Calculated properties

With r2SCAN+rVV10, we obtain for monoclinic Y2BC (C2/m, No. 12) an average atomic basin volume of yttrium from Bader analysis of 20.9 Å3, an average atomic basin volume of boron from Bader analysis of 14.1 Å3 and an average atomic basin volume of carbon from Bader analysis of 18.2 Å3.
With r2SCAN+rVV10 shifted to the HSE06 gap, we obtain for CsHgAl2I8 (P-3) a no(589 nm) of 2.45 and a refractive index for 589 nm light polarised parallel to the c-axis of 2.30.
Calculations on beta-cupric hypophosphite with r2SCAN+rVV10 yield a mean atomic spin moment of copper including its induced spin density of 1 μ_B.
With r2SCAN+rVV10, we obtain for cubic TiN(100) grown on PbFCl-type LaSF(001) a shortest nearest-neighbour distance across the interface of 2.83 Å and an interface dipole barrier of -1.49 eV.
With r2SCAN+DMFT at 600 K with a fixed double counting, paramagnetic, we obtain for cubic TaMn7Ni8As8 (F-43m, No. 216) (double counting: fixed, kelvin: 600) an Eg (DMFT, paramagnetic) of 0.0 eV, a largest screened local moment along one axis from paramagnetic DMFT of 3.84 μ_B and a largest equal-time local moment along one axis in DMFT of 3.95 μ_B.
Calculations on NaInO2 (R-3m) with DFT (r2SCAN) yield a mass density of 5.72 g cm⁻³, a decomposition energy (negative if stable) of -173 meV/atom and a cohesive energy Ec of 4.16 eV per atom.
Calculations on a-Si30.9Ca7.3Mg4.7O23.4N33.7 with r2SCAN+rVV10 (remark: a learned potential made the glass) yield a ρ of 2.89 g cm⁻³.
With DFT (r2SCAN), we obtain for BaAlSi (P63/mmc) an elastic constant C11 of 123 GPa, an elastic constant C12 of 31.9 GPa, an elastic constant C13 of 21.7 GPa, an elastic constant C33 of 82.7 GPa and an elastic constant C44 of 37.8 GPa.